Computed values

When CaTiAs2 in P4/nmm is calculated with DFT-r2SCAN, the unit cell volume is 198.2 Å³ and the number of atoms in the cell is 8.

When PbBiO2F in P2_1/m is calculated with DFT-PBEsol, the unit-cell volume (Z = 2) is 181.1 Å³.

We ran DFT-PBE on Mn3AlC in Pm-3m and found that its volume of the unit cell (Z = 1) is 55.20 Å³.

When PtRu3 in Pm-3m is calculated with PET-OMAD-S (machine-learned potential), the unit cell volume is 54.82 Å³ and the number of atoms in the cell is 4.